[DFT (r2SCAN)] MgPtPd2 in P4/mmm, no. 123: unit-cell volume = 60.73 Å³, number of atoms in the cell = 4
[DFT (r2SCAN)] KNbWO6 in P2: volume of the conventional unit cell (Z = 5) = 609.8 Å³